Calculated properties

When PdPt₇Si₄ (space group I-42m, #121) is calculated with r2SCAN meta-GGA, the conventional cell volume (Z = 2) is 370.1 Å³.

When Ru₄NiPd₃P₄ (space group P-43m, #215) is calculated with r2SCAN meta-GGA, the conventional cell volume (12 atoms) is 167.3 Å³.

When MgCdSe2 (space group P-6m2) is calculated with r2SCAN meta-GGA, the conventional cell volume is 104.9 Å³ and the number of formula units Z is 1.

We ran r²SCAN+SOC on MoPt₃ (space group Pmmn, #59) and found that its conventional cell volume is 121.4 Å³, its number of atoms in the cell is 8 and its volume per atom is 15.18 Å³.

We ran r2SCAN meta-GGA on Mg14NbZn (space group P-6m2) and found that its conventional cell volume (16 atoms) is 341.0 Å³.

When In₄Al₂P₃Sb₃ (space group R3, #146) is calculated with PET-OMAD-S (machine-learned potential), the conventional cell volume (hexagonal axes) is 997.6 Å³ and the number of formula units Z is 3.

We ran r2SCAN meta-GGA on Y₇ZnZr₈N₁₆ (space group P-1, #2) and found that its conventional cell volume (Z = 1) is 415.0 Å³.

When Be₈VZn₄ (space group I4/mmm, #139) is calculated with DFT (PBE), the conventional cell volume (26 atoms) is 266.0 Å³ and the volume per atom is 10.23 Å³.

We ran DFT (PBEsol) on CaTl₂Se₂O₈ (space group R-3m, #166) and found that its conventional cell volume (hexagonal axes) is 608.0 Å³ and its number of atoms in the cell is 39.

We ran PET-MAD-S 1.6+D3(BJ) (machine-learned potential) on Na₂LiP (space group P6₃/mmc, #194) and found that its conventional cell volume (8 atoms) is 154.5 Å³.

We ran r2SCAN meta-GGA on YCu₁₁Al (space group C2/m, #12) and found that its conventional cell volume is 341.4 Å³ and its number of formula units Z is 2.

When Hf₂NbCN₂ (space group Imm2, #44) is calculated with DFT (PBE), the conventional cell volume is 139.8 Å³ and the number of formula units Z is 2.

We ran r2SCAN meta-GGA on LaPd₂Au (space group P4/mmm, #123) and found that its conventional cell volume is 78.20 Å³, its number of formula units Z is 1 and its volume per atom is 19.55 Å³.

When PtAgCu (space group P3m1, #156) is calculated with HSEsol+SOC, the conventional cell volume is 43.04 Å³ and the number of atoms in the cell is 3.

We ran WC on silver thioaluminate (space group P3m1, #156) and found that its conventional cell volume (Z = 1) is 71.82 Å³ and its volume per atom is 17.96 Å³.

We ran DFT (PBEsol) on BaSiSb₂ (space group P3m1, #156) and found that its conventional cell volume (4 atoms) is 135.9 Å³.

We ran r2SCAN meta-GGA on Ta4Co (space group Ibam) and found that its conventional cell volume (Z = 4) is 336.9 Å³ and its volume per atom is 16.85 Å³.

When SnGeSi₂O₈ (space group Pmmm, #47) is calculated with rigid-ion Morse (force field), the conventional cell volume is 114.2 Å³ and the number of atoms in the cell is 12.

When SbO (space group Pm-3m, #221) is calculated with WC, the conventional cell volume is 99.52 Å³ and the number of formula units Z is 3.

When Ba₃Zn₂Ge₄ (space group P-62m, #189) is calculated with r2SCAN meta-GGA, the conventional cell volume is 247.0 Å³, the number of formula units Z is 1 and the volume per atom is 27.45 Å³.

We ran r²SCAN+rVV10 on Sn₂Nb₂O₅ (space group P2₁/c, #14) and found that its conventional cell volume (Z = 8) is 1107 Å³ and its volume per atom is 15.38 Å³.

When Ti2TaAl9 (space group Fmmm) is calculated with PET-OMat-S (machine-learned potential), the conventional cell volume is 762.3 Å³, the number of formula units Z is 4 and the volume per atom is 15.88 Å³.

When In₄GaPAs₄ (space group Imm2, #44) is calculated with HISS, the conventional cell volume is 523.5 Å³, the number of formula units Z is 2 and the volume per atom is 26.18 Å³.

We ran r2SCAN meta-GGA on Pb₄Se₅S (space group C2/m, #12) (remark: doubtful: it relaxed to a cell whose proportions differ from the given one's by over 8%) and found that its conventional cell volume is 614.9 Å³, its number of formula units Z is 2 and its volume per atom is 30.75 Å³.